Mg4TiSiO8 [F-43m] by r²SCAN => unit cell volume 557.4 Å³, number of atoms in the cell 56, volume per atom 9.953 Å³
tetragonal Br5 K1 Sn2 [I4/mcm] by r2SCAN+rVV10 => cell volume V (32 atoms) 984.6 Å³
Hf12Re3Ir49 [I4/mmm] by r²SCAN => conventional cell volume (Z = 2) 1929 Å³, volume per atom 15.07 Å³
CoPt3 [Pm-3m] by GGA-PBE => cell volume V (4 atoms) 58.68 Å³
hexagonal Au4 Ba1 U1 [P6/mmm] by GGA-PBE => unit cell volume (Z = 1) 155.6 Å³
monoclinic Ag2 Al1 Cu1 Te4 [C2] by PET-OMat-S (machine-learned potential) => cell volume 477.2 Å³, number of formula units Z 2, volume per atom 29.83 Å³
Cs2Rb2TeSSe4 [Cm] by r²SCAN => unit cell volume 751.7 Å³, number of atoms in the cell 20
trigonal Ba3 O2 Te1 [P-3m1] by r²SCAN => conventional cell volume (Z = 1) 163.6 Å³
rhombohedral Co2 Fe3 [R-3m] by CHGNet 0.3.0 (machine-learned potential) => volume of the conventional unit cell (hexagonal axes) 170.6 Å³, number of formula units Z 3
arsenopyrite-type OsAsS by r2SCAN+rVV10 => volume of the conventional unit cell 195.2 Å³, number of formula units Z 4
NbCu2 [P6/mmm] by HISS+SOC => unit cell volume (Z = 1) 40.73 Å³
cubic Ag1 F6 Rb2 Y1 [Fm-3m] by PET-MAD-S 1.6 (machine-learned potential) => unit cell volume 756.5 Å³, number of atoms in the cell 40
tetragonal Al3 Nb1 Ru4 [P4/mmm] by PET-OMAD-S (machine-learned potential) => volume of the conventional unit cell (Z = 1) 109.9 Å³
Cd3In2GaBi3S3 [Cm] by MACE-MPA-0 (machine-learned potential) => unit cell volume (24 atoms) 755.4 Å³
rhombohedral Mn3 O6 W1 [R-3] by r2SCAN+U+rVV10 => cell volume V (hexagonal axes, Z = 6) 711.6 Å³
tetragonal O2 Te1 [P4_2/mbc] by r2SCAN+D4 => unit cell volume 387.9 Å³, number of formula units Z 8, volume per atom 16.16 Å³